{"compound": "Na2NpSrTe4", "space_group": "P2/m, No. 10", "method": "r²SCAN+rVV10", "nearest neighbours (Np–Te) [Å]": 3.04, "nearest neighbours (Na–Te) [Å]": 3.16, "nearest neighbours (Sr–Te) [Å]": 3.26}
{"compound": "uranium mononitride", "space_group": "R-3m, No. 166", "method": "r²SCAN", "plasma frequency [eV]": 3.57, "rms Fermi velocity [×10⁵ m/s]": 3.49, "resistivity times mean free path [×10⁻¹⁶ Ω m²]": 14.1, "lowest plasma frequency [eV]": 3.16, "highest plasma frequency [eV]": 4.26, "resistivity times mean free path along best axis [×10⁻¹⁶ Ω m²]": 11.0}
{"compound": "Au2BaSn2", "space_group": "P4/nmm, No. 129", "method": "r²SCAN", "resistivity times mean free path along worst axis [×10⁻¹⁶ Ω m²]": 32.3}
{"compound": "CdCsO9P3", "space_group": "Pnma, No. 62", "system": "Cd vacancy, in the growth that favours it most", "method": "r²SCAN with HSE06 band edges", "remark": "further charges may be stable", "formation energy with Fermi level in mid gap [eV]": 1.47}
{"compound": "AuSb3", "space_group": "R-3m, No. 166", "method": "r²SCAN+rVV10", "width of hyperbolic range [eV]": 0.00, "mean interband ε2 from 800 to 2500 nm": 66}
{"compound": "GeNi5", "space_group": "Cmmm, No. 65", "method": "r²SCAN", "volume [Å³ per atom]": 10.9}
{"compound": "AuCl2Se6", "space_group": "P-1, No. 2", "method": "r²SCAN+rVV10 shifted to the HSE06 gap", "calculated onset above band gap [eV]": 0.10, "onset of direct absorption at 10 per μm [eV]": 1.15, "direct absorption at 589 nm [per μm]": 16, "efficiency of an ideal solar cell 0.5 μm thick by direct absorption [%]": 23.0}
{"compound": "Li6NBr2Cl", "space_group": "I4/m", "method": "r²SCAN", "field gradient Vzz (N) [×10²¹ V/m²]": -0.64, "field gradient's asymmetry (N)": 0.00, "quadrupole coupling size (N) [MHz]": 0.316, "highest NQR line (N) [MHz]": 0.237, "field gradient Vzz (Br) [×10²¹ V/m²]": 4.64, "field gradient's asymmetry (Br)": 0.00}
{"compound": "P6/mmm TaB2(10-12) on P-1 In4Sn3O12(01-1)", "method": "r²SCAN+rVV10 with HSE06 band edges", "remark": "this method failed a lab check: a barrier's change between two metals on one substrate", "electron barrier [eV]": -0.63, "hole barrier [eV]": 3.41}
{"compound": "LaSm(BO3)2", "space_group": "R-3", "method": "HSE", "volume [Å³ per atom]": 13.3}
{"compound": "La2O6RhSr", "space_group": "P2_1/c, No. 14", "method": "r²SCAN", "bulk over shear modulus": 3.02, "longitudinal sound speed [km/s]": 5.54, "transverse sound speed [km/s]": 2.65, "mean sound speed [km/s]": 2.98, "Debye temperature [K]": 364, "minimum lattice thermal conductivity [W/(m K)]": 1.0}
{"compound": "aluminium niobate", "space_group": "Pbcn, No. 60", "method": "r²SCAN", "electron density of states mass [m_e]": 2.7, "effective density of conduction states at 300 K [per cm³]": 1.1e+20, "distance to the next conduction band [eV]": 0.00, "hole mass [m_e]": 1.8, "hole density of states mass [m_e]": 2.9, "effective density of valence states at 300 K [per cm³]": 1.2e+20}
{"compound": "Cu3ZnF8", "space_group": "P1", "method": "r²SCAN", "bulk over shear modulus": 2.59, "longitudinal sound speed [km/s]": 3.83, "transverse sound speed [km/s]": 1.93, "mean sound speed [km/s]": 2.17, "Debye temperature [K]": 280, "minimum lattice thermal conductivity [W/(m K)]": 0.80}
{"compound": "BaCdISb", "space_group": "R-3m, No. 166", "method": "HSE", "calculated band gap [eV]": 0.74}
{"compound": "C19H13N3", "space_group": "P-1, No. 2", "method": "r²SCAN+rVV10", "hole mass (at 2° from [1−10]) [m_e]": 2.6, "hole mass (at 18° from [110]) [m_e]": 35}
{"compound": "Co5Si", "space_group": "Cmmm, No. 65", "method": "r²SCAN", "volume [Å³ per atom]": 10.8}
{"compound": "Mg4As2O", "space_group": "R-3", "system": "(0001) surface", "method": "r²SCAN+rVV10", "surface ionization energy [eV]": 4.18}
{"compound": "GaIn2N4Sc", "space_group": "P3m1, No. 156", "method": "r²SCAN", "lowest optical phonon at the zone centre (negative if imaginary) [cm⁻¹]": 67.12, "mean lattice thermal conductivity at 300 K [W/(m K)]": 50.37, "lattice thermal conductivity across the c axis at 300 K [W/(m K)]": 58.73, "lattice thermal conductivity along the c axis at 300 K [W/(m K)]": 33.65, "mean lattice thermal conductivity at 300 K with a single isotope of each element [W/(m K)]": 51.07}
{"compound": "C16H16CoN2O4", "space_group": "P-1, No. 2", "method": "r²SCAN+rVV10", "electron mass (at 7° from [011]) [m_e]": 1.1, "electron mass (at 18° from the normal to the bc plane) [m_e]": 3.7, "electron mass (at 8° from [1−11]) [m_e]": 8.2}
{"compound": "AuBaF4", "space_group": "I4/mcm, No. 140", "method": "r²SCAN", "sizes of spin moments (with spin-orbit coupling, Au) [μB]": 0.56}
{"compound": "As3SSc8Se4", "space_group": "R-3m, No. 166", "method": "r²SCAN", "field gradient Vzz (As) [×10²¹ V/m²]": -0.42, "field gradient's asymmetry (As)": 0.14, "quadrupole coupling size (As) [MHz]": 3.19, "highest NQR line (As) [MHz]": 1.60, "field gradient Vzz (S) [×10²¹ V/m²]": 0.40, "field gradient's asymmetry (S)": 0.00}
{"compound": "MgCu8In3", "space_group": "P3m1", "method": "r²SCAN", "interband ε2 (0.5 eV)": 104, "interband ε2 (0.75 eV)": 103, "interband ε2 (1 eV)": 50, "interband ε2 (1.25 eV)": 31, "interband ε2 (1.5 eV)": 32, "interband ε2 (2 eV)": 28}
{"compound": "Hf8Sn(100)", "space_group": "I4/mmm, No. 139", "system": "9.5 Å film", "method": "vdW-DF-C09", "work function [eV]": 3.10}
{"compound": "F16Sn7", "space_group": "C2/c, No. 15", "method": "r²SCAN+rVV10", "calculated least direct gap [eV]": 3.58, "calculated band gap with spin-orbit coupling [eV]": 3.57}
{"compound": "Ho2NdRb3Te6", "space_group": "C2/m, No. 12", "method": "r²SCAN+rVV10 shifted to the HSE06 gap", "refractive index at 589 nm (perpendicular to the ab plane)": 2.57, "refractive index at 589 nm (along b)": 2.86, "refractive index at 589 nm (along a)": 2.86}
{"compound": "Ni(NO3)2·4H2O", "space_group": "P-1, No. 2", "method": "r²SCAN+U+rVV10 shifted to the HSE06 gap", "refractive index at 589 nm (at 40° from c)": 1.46, "refractive index at 589 nm (at 43° from b)": 1.69, "refractive index at 589 nm (at 26° from a)": 1.72}
{"compound": "argyrodite Ag8GeS6", "system": "antisite S on the Ge sublattice", "method": "HSE", "remark": "further charges may be stable", "transition level above valence band (+2/+1) [eV]": 0.49, "transition level below conduction band (+2/+1) [eV]": 1.04, "transition level above valence band (+1/0) [eV]": 0.55, "transition level below conduction band (+1/0) [eV]": 0.99}
{"compound": "spinel zinc rhodium oxide", "method": "evGW0", "calculated band gap [eV]": 2.56, "measured": "band gap 2.2 eV (spinel, approximate value)"}
{"compound": "BSeF", "space_group": "P3m1", "method": "SOGGA", "remark": "doubtful", "hole mass (harmonic mean over directions) [m_e]": 0.330}
{"compound": "RbGaC2O6", "space_group": "R-3", "system": "on the lattice of RbAlC2O6", "method": "HSE", "calculated band gap [eV]": 5.96}
{"compound": "Au2CuSr6", "space_group": "Pnnm, No. 58", "method": "r²SCAN", "resistivity times mean free path along worst axis [×10⁻¹⁶ Ω m²]": 52.3}
{"compound": "BaMnNaO6Ta(211)", "space_group": "F-43m, No. 216", "method": "r²SCAN", "surface energy [J/m²]": 1.14}